Calculated properties

cristobalite-type BAsO₄, temperature: 300 by r²SCAN => lattice thermal conductivity κL in the c direction at room temperature from the phonon BTE with the r2SCAN functional 37.25 W m⁻¹ K⁻¹
tetragonal Cu1 Ga1 Hg1 Te4 Zn1 in I-4, temperature: 300 by r²SCAN => lattice thermal conductivity κL in the c direction at room temperature from the phonon BTE with the r2SCAN functional 2.33 W m⁻¹ K⁻¹
monoclinic Ge2 Te3 in C2, temperature: 300 by r²SCAN+rVV10 => lattice thermal conductivity κL in the c direction at room temperature from the phonon BTE with the r2SCAN functional 0.34 W m⁻¹ K⁻¹